Computed values

formula  symmetry  case  method  energy above the convex hull with all lithium removed [meV atom⁻¹]
LiNiF₄  P2₁/c  element: Li  r²SCAN  27